Calculated properties

Within revTPSS, Cs2SO4 (space group Pnma) is found to have a unit cell volume of 583.8 Å³ and a number of atoms in the cell of 28.

Within r2SCAN+rVV10, OsSiTe (space group Pmn21, orthorhombic) is found to have a unit cell volume of 112.0 Å³ and a number of atoms in the cell of 6.

Ba2SrZn3O6 (space group C2, monoclinic) was studied in SevenNet-l3i5 (machine-learned potential), where its unit cell volume equals 406.8 Å³, its number of atoms in the cell equals 24 and its volume per atom equals 16.95 Å³.

KNbF6 (potassium hexafluoroniobate) (space group Fm-3m, cubic) was studied in r2SCAN, where its unit cell volume equals 753.9 Å³ and its number of formula units Z equals 4.

SrSnSb2O8 (space group C2/m, monoclinic) was studied in PBEsol, where its unit cell volume (Z = 2) equals 357.7 Å³ and its volume per atom equals 14.90 Å³.

Pd7Ga2 (space group C2/m, monoclinic) was studied in PBE, where its unit cell volume equals 271.8 Å³, its number of atoms in the cell equals 18 and its volume per atom equals 15.10 Å³.

Within LDA, ZnLaYAl (space group F-43m) is found to have a unit cell volume (Z = 4) of 376.5 Å³.

Within r2SCAN+rVV10, Rb3LuP2S8 (space group P21, monoclinic) is found to have a unit cell volume of 723.8 Å³ and a number of formula units Z of 2.

RhAsI (space group P3m1, trigonal) was studied in PBE+D3(BJ), where its unit cell volume (Z = 1) equals 66.46 Å³.

Sb2Se3 (antimony selenide) (space group Pnma, orthorhombic) was studied in MACE-MPA-0+D3(BJ) (machine-learned potential), where its unit cell volume equals 547.4 Å³, its number of formula units Z equals 4 and its volume per atom equals 27.37 Å³.

Hg3GeSe4 (space group C2, monoclinic) was studied in LDA, where its unit cell volume (Z = 2) equals 384.0 Å³.

Nb2Au2Hg7Pb5S4 (space group P3m1) was studied in r2SCAN, where its unit cell volume (20 atoms) equals 499.4 Å³.

Within r2SCAN, Er7PtS5 (space group Cmcm) is found to have a unit cell volume (Z = 4) of 1119 Å³.

TiMoN (space group R3m, rhombohedral) was studied in LDA, where its unit cell volume (hexagonal axes) equals 105.7 Å³ and its number of formula units Z equals 3.

Within PBE+U, Bi3Cr2MnO9 (space group Cmc21, orthorhombic) is found to have a unit cell volume of 853.2 Å³, a number of formula units Z of 4 and a volume per atom of 14.22 Å³.

YbSi (space group Cmcm, orthorhombic) was studied in MACE-MPA-0 (machine-learned potential), where its unit cell volume (Z = 4) equals 181.6 Å³ and its volume per atom equals 22.70 Å³.

SrPb2C3O9 (space group C2, monoclinic) was studied in MACE-MPA-0 (machine-learned potential), where its unit cell volume equals 453.6 Å³, its number of formula units Z equals 2 and its volume per atom equals 15.12 Å³.

Within PBEsol, ScRhPd2 (space group P4/mmm) is found to have a unit cell volume (4 atoms) of 60.14 Å³ and a volume per atom of 15.03 Å³.

Within PBE, Pr2NiB10 (space group Pbam) is found to have a unit cell volume of 267.8 Å³, a number of formula units Z of 2 and a volume per atom of 10.30 Å³.

Within PBEsol, ThSiTe (space group I4/mmm, tetragonal) is found to have a unit cell volume (Z = 4) of 308.1 Å³.

Within PET-OMat-S (machine-learned potential), NbVB2 (space group P-1, triclinic) is found to have a unit cell volume of 167.2 Å³ and a number of formula units Z of 4.

Within LAK, MgLa2SiO6 (space group R-3, rhombohedral) is found to have a unit cell volume (hexagonal axes, Z = 3) of 338.3 Å³.

La2NiGa3 (space group P6/mmm) was studied in r2SCAN, where its unit cell volume equals 274.8 Å³ and its number of formula units Z equals 2.

Within r2SCAN, pyrochlore samarium dititanate is found to have a unit cell volume of 1071 Å³, a number of formula units Z of 8 and a volume per atom of 12.17 Å³.